Calculated properties

A fluorine interstitial defect in CuGe12Si16P3 (P1, triclinic) was studied in the study of a defect in HSE06 (with r²SCAN's lattice and size correction), where its HSE06 defect acceptor level above the VBM equals 0.14 eV and its HSE06 energy separation between the deepest defect level and the nearest band edge equals 0.14 eV.